Computed values

When cubic Mg3Y (Pm-3m) is calculated with HSE06, the lowest optical phonon at the zone centre (negative if imaginary) is 158.4 cm⁻¹.
We ran HSE06 on the point defect Li_Mg in tetragonal MgCd2ZnTe4 (I-4) (remark: further charges may be stable) and found that its transition level above valence band (+1/-1) is 0.14 eV and its transition level below conduction band (+1/-1) is 2.01 eV.
We ran r2SCAN on tetragonal Sr2MgAu4Si3 (P-4m2) and found that its quadrupole coupling size (Mg) is 2.26 MHz and its highest NQR line (Mg) is 0.679 MHz.
When a LiNbO3(11-20)/Te(10-10) junction is calculated with r²SCAN+rVV10 with HSE06 band edges, the valence offset (film less substrate) is -3.74 eV and the conduction offset (film less substrate) is 0.88 eV.
When La2MgNbO6 (P21/c) is calculated with r2SCAN, the vibrational free energy (50 K) is 57 meV/atom, the vibrational free energy (100 K) is 56 meV/atom, the vibrational free energy (200 K) is 45 meV/atom, the vibrational free energy (298 K) is 27 meV/atom, the vibrational free energy (600 K) is -68 meV/atom and the vibrational free energy (1000 K) is -249 meV/atom.
We ran r²SCAN+rVV10 on Ta4N5(001) on a PbSe(100) substrate and found that its shortest distance across is 2.78 Å.
We ran r2SCAN on monoclinic ZrAu6In (C2/m) and found that its energy of formation is -0.33 eV/atom.
When hexagonal ThTiGe3 (P63/mmc) is calculated with r2SCAN, the work of adhesion to MgO(001) by r2SCAN is 0.44 J/m², the energy of the interface with MgO(001) by r2SCAN is 1.76 J/m² and the wetting ratio with MgO(001) by r2SCAN is 0.20.